Simulation summary

Task: estimate the r2SCAN result for TbScTa2O8 in P2, no. 3.
Answer: shear modulus G 50.9 GPa and Young's modulus of elasticity 136 GPa

Q: What does r²SCAN, of the electrons alone, at long wavelengths give for BiSbTe3 in R3m, no. 160?
A: The linear birefringence is 1.248 and the optical refractive index is 5.448.

Task: estimate the r²SCAN result for CuGaO2–CuScO2 alloy (35% CuScO2) doped with Na to 10^17.7 cm⁻³, grown at 950 °C, anion share 0.5, copper share 0.6 and a hydrogen partial pressure of 10^0 bar, with a post-growth anneal at 500 °C (remark: hydrogen from H2 or its compound with the anion, whichever gives it the lower chemical potential).
Answer: log₁₀ of the concentration of compensating charges in cm⁻³ 15.32

Q: What does r2SCAN give for Cs3PdH3 in P4/mmm, no. 123?
A: The mean atomic volume is 28.9 A^3/atom.

Q: What does r2SCAN give for Al2AsSb in P-4m2 (+1.5% biaxial strain in the (001) plane, other dimensions held)?
A: The directionally averaged hole effective mass (harmonic mean) is 0.212 mₑ, the E(ε) − E(0) is 5.089 meV per atom and the average of the two in-plane principal stresses (tension taken as positive) is 2.058 GPa.

Task: estimate the r2SCAN result for BaMnSi in P4mm.
Answer: formation energy per atom -0.38 eV/atom

Task: estimate the PET-MAD-S 1.6+D3(BJ) (machine-learned potential) result for InGaAlN3 in P3m1, no. 156 (-1.6% equibiaxial strain in (0001)).
Answer: mean atomic volume 12.0 A^3/atom

Q: What does vdW-DF-cx give for TaTiNbN3 in I4mm, no. 107?
A: The calculated VBM–CBM gap is 0.00 eV.

Task: estimate the PET-OMat-S (machine-learned potential) result for BN in F-43m (at 16 GPa).
Answer: mean phonon thermal conductivity κ_ph at a temperature of 300 K 944.5 W m⁻¹ K⁻¹ and lattice thermal conductivity (κ_xx + κ_yy + κ_zz)/3 at room temperature with one isotope per element 1887 W m⁻¹ K⁻¹
As measured, BN (cubic, F-43m) at ambient pressure has a thermal conductivity of 6 W/(cm K) (300 K).

Task: estimate the r²SCAN+U+rVV10 result for KFeCl4 (potassium tetrachloridoferrate(III)) in C2, no. 5.
Answer: maximum local magnetic moment 3.89 Bohr magnetons, J_s 0.00 T and energy change from FM to the most stable non-FM ordering -4.8 meV per magnetic atom

Q: What does PW91 give for Na2ClI in Amm2, no. 38?
A: The CBM effective mass is 0.38 mₑ.

Q: What does PBEsol give for LiAgIn2Te4 in I-4, no. 82?
A: The speed of sound (shear waves, polycrystal) is 1.496 km s⁻¹, the Debye temperature from elastic constants is 156.4 K and the directionally averaged hole effective mass (harmonic mean) is 0.242 mₑ.

Task: estimate the PBEsol result for HfTi2N3 in I4/mmm, no. 139.
Answer: resistivity–mean free path product in the basal plane 6.071 10⁻¹⁶ Ω m², (ρλ)_c 19.76 10⁻¹⁶ Ω m², ν_VRH 0.234, aggregate compressional wave velocity V_P 7.793 km s⁻¹, speed of sound (shear waves, polycrystal) 4.590 km s⁻¹ and Debye temperature from elastic constants 699.7 K

Task: estimate the PET-MAD-S 1.6+D3(BJ) (machine-learned potential) result for an isolated sheet of WMo3SSe7 in Cm, no. 8 (1 layer thick).
Answer: cleavage energy 0.45 J m-2

Task: estimate the r²SCAN+rVV10 with independent particles and r²SCAN+rVV10's gap result for LiIn2P2 in R-3m, no. 166.
Answer: electronic contribution to the relative permittivity at the independent-particle level 10.39 and polarization anisotropy of the absorption onset 0.50 eV

Q: What does PBEsol give for TaCdPbSb in P4/nmm?
A: The ω_ln is 8.2 meV, the clean-limit London penetration depth is 53 nm, the superconducting coherence length in the clean limit is 351 nm, the superconducting gap anisotropy on the Fermi surface is 98 % and the λ × mean-squared phonon energy is 74 meV².

Task: estimate the r2SCAN result for Na2GeO3 (sodium metagermanate) in Cmc21, no. 36.
Answer: crystal density 3.35 g/cm^3, signed distance to the hull of all other phases (positive above) -60 meV per atom and cohesion energy 4.37 eV/atom
In the lab, it shows a density of 3.31 g/cm³ (orthorhombic).

Task: estimate the r2SCAN result for RuReO6 in R-3, no. 148.
Answer: shear modulus G 85 GPa and Young's modulus of elasticity 154 GPa

Task: estimate the r2SCAN result for LaPd3Ga2 in P6mm, no. 183.
Answer: crystal density 9.00 g/cm^3, signed distance to the hull of all other phases (positive above) 4 meV per atom, cohesion energy 4.49 eV/atom and density of states at the Fermi level 0.46 per eV per atom

Q: What does r2SCAN give for LiPdBi in F-43m?
A: The crystal density is 8.45 g/cm^3, the signed distance to the hull of all other phases (positive above) is 49 meV per atom, the cohesion energy is 3.07 eV/atom and the density of states at the Fermi level is 0.46 per eV per atom.

Q: What does PBE give for KCaBr3 (potassium calcium bromide) in Cmcm, no. 63?
A: The mean atomic volume is 33.7 A^3/atom.

Q: What does PBE give for CrSnS2Cl in Pnma, no. 62?
A: The maximum local magnetic moment is 2.70 Bohr magnetons, the J_s is 0.32 T and the energy change from FM to the most stable non-FM ordering is 7 meV per magnetic atom.

Q: What does a learned potential, at 300 K with vibrations, on a structure that the potential relaxed and DFT didn't give for NaLaO2 (sodium lanthanum oxide) in Fd-3m, no. 227?
A: The volume at room temperature from a machine-learned potential including vibrational effects is 16.81 A^3/atom.

Task: estimate the PBEsol result for an isolated sheet of rhombohedral graphite (carbon) in R-3m, no. 166 (1 layer thick) (remark: doubtful: it includes the strain energy of another functional's geometry).
Answer: cleavage energy 0.02 J m-2

Q: What does PBEsol give for zinc-blende CdS in F-43m (remark: doubtful)?
A: The calculated E_g (direct) is 1.008 eV.
Measurements on it find a band gap of 2.4 eV (sphalerite).

Task: estimate the r²SCAN+rVV10 result for AgGaCl5 in P-1, no. 2.
Answer: magnetic moment 0.00 μB/atom

Q: What does PET-OMAD-S (machine-learned potential) give for W2AgPt in Pmm2, no. 25?
A: The lowest Γ-point phonon frequency excluding acoustic modes (imaginary reported as negative) is 56.74 cm^-1.

Q: What does r2SCAN give for YTiGe in P4/nmm, no. 129?
A: The maximum local magnetic moment is 0.75 Bohr magnetons, the J_s is 0.09 T, the absolute spin polarisation at the Fermi level is 35 % and the energy change from FM to the most stable non-FM ordering is 39 meV per magnetic atom.

Task: estimate the WC result for TiTaGe2 in Pmmm.
Answer: near-Fermi-level density of states (DOS, window half-width ≈ 0.2 eV) 0.705 states/eV per atom and average electron speed at the Fermi level 3.953 10⁵ m/s

Task: estimate the r²SCAN+rVV10 result for Se2Br2 (selenium(I) bromide) in Pbcn, no. 60.
Answer: formation energy per atom -0.07 eV/atom

Q: What does r2SCAN give for LiMgTaO4 in Cmcm?
A: The crystal density is 5.68 g/cm^3, the signed distance to the hull of all other phases (positive above) is 109 meV per atom and the cohesion energy is 6.06 eV/atom.

Task: estimate the r2SCAN result for Ba2HfZrO6 in P4/mmm, no. 123.
Answer: calculated minimum direct energy gap 4.02 eV